First-principles data

Formula  Space group  Method  Remark  Result
M'-type LuTaO₄  -  PET-OMAD-S (machine-learned potential)  doubtful: this method may have relaxed the cell to another structure than the given one  volume of the conventional unit cell (Z = 2) 149.6 Å³; volume per atom 12.46 Å³
Mg₄SiGeO₈  F-43m  MACE-MPA-0+D3(BJ) (machine-learned potential)  -  volume of the conventional unit cell 554.9 Å³; number of atoms in the cell 56
La₄TeS₃  R-3m  r2SCAN  -  volume of the conventional unit cell (hexagonal axes, 24 atoms) 661.2 Å³; volume per atom 27.55 Å³
Zn₂Ni₂O₃(O₂)  R-3m  r2SCAN+U  -  volume of the conventional unit cell (hexagonal axes, Z = 3) 256.8 Å³
In₃GaS₃Se₃  R3  PBEsol+D3(BJ)  -  volume of the conventional unit cell (hexagonal axes) 658.4 Å³; number of atoms in the cell 30; volume per atom 21.95 Å³
YAu₂Zn₂  I4/mmm  r2SCAN  -  volume of the conventional unit cell 192.3 Å³; number of atoms in the cell 10; volume per atom 19.23 Å³
Li2Hf3N4  Immm  r2SCAN  -  volume of the conventional unit cell 217.4 Å³; number of atoms in the cell 18
Cu₂AlGaSe₄  I-4  HSE06  -  volume of the conventional unit cell 354.5 Å³; number of formula units Z 2
ThCuPO  P4/nmm  MACE-MPA-0 (machine-learned potential)  -  volume of the conventional unit cell (Z = 2) 126.0 Å³
Cu₂VI₅  Pm  r2SCAN  -  volume of the conventional unit cell (Z = 2) 511.8 Å³
Na₂ZnTe₂  P2₁/c  PBE  -  volume of the conventional unit cell (20 atoms) 610.0 Å³
In2AlGaS6  Cm  MACE-MPA-0+D3(BJ) (machine-learned potential)  -  volume of the conventional unit cell 414.8 Å³; number of atoms in the cell 20
Sr2MnZnO2Se2  Cm  HSEsol  -  volume of the conventional unit cell (16 atoms) 328.1 Å³
RbCrF4  P4/mbm  r2SCAN+U  -  volume of the conventional unit cell (Z = 2) 178.7 Å³; volume per atom 14.89 Å³
ZnGa₂S₄  P-42m  PBE+D3(BJ)  -  volume of the conventional unit cell 142.5 Å³; number of formula units Z 1
Nb₂HfO₆  C2/c  r2SCAN  -  volume of the conventional unit cell (36 atoms) 432.9 Å³; volume per atom 12.03 Å³
Pb₄BeS₄Te  I4/m  r2SCAN  -  volume of the conventional unit cell (20 atoms) 508.1 Å³
D019 Fe₃Sn  P6₃/mmc  r2SCAN  -  volume of the conventional unit cell 113.4 Å³; number of atoms in the cell 8
BaRu(BO₃)₂  R-3  r2SCAN  -  volume of the conventional unit cell (hexagonal axes) 371.7 Å³; number of formula units Z 3
BiMg₂AlO₆  R3  HSE06  -  volume of the conventional unit cell (hexagonal axes, 30 atoms) 319.5 Å³
Li3Co2VO6  C2/m  PBEsol  -  volume of the conventional unit cell 195.8 Å³; number of atoms in the cell 24
Ge2BiSb3S8  C222  PET-OMat-S (machine-learned potential)  -  volume of the conventional unit cell 667.7 Å³; number of atoms in the cell 28; volume per atom 23.85 Å³
Cr₄ZrN₅  P6₃/mmc  r2SCAN  -  volume of the conventional unit cell (Z = 2) 190.6 Å³
Ni₂Pd₇Sb  C2/m  r2SCAN  -  volume of the conventional unit cell 295.2 Å³; number of formula units Z 2
In₂SnSe₄  Fddd  r2SCAN+rVV10  -  volume of the conventional unit cell 6252 Å³; number of formula units Z 32
YTa₇O₁₉  P-6c2  HSE06  -  volume of the conventional unit cell (Z = 2) 662.0 Å³
Co5In3  Im-3m  MACE-MPA-0 (machine-learned potential)  -  volume of the conventional unit cell (16 atoms) 228.8 Å³
IrInO₄  P2₁/c  CHGNet 0.3.0 (machine-learned potential)  -  volume of the conventional unit cell (12 atoms) 145.6 Å³
KInS₂  I-42d  r2SCAN  -  volume of the conventional unit cell (16 atoms) 463.2 Å³
GdFeO3-type BaZrS₃  -  PBEsol  -  volume of the conventional unit cell (Z = 4) 488.9 Å³
Tl₃W₂Cl₉  P6₃/mmc  r2SCAN+U+rVV10  -  volume of the conventional unit cell 730.0 Å³; number of atoms in the cell 28
ScGaBi₂O₆  R3  PBE  -  volume of the conventional unit cell (hexagonal axes) 401.0 Å³; number of formula units Z 3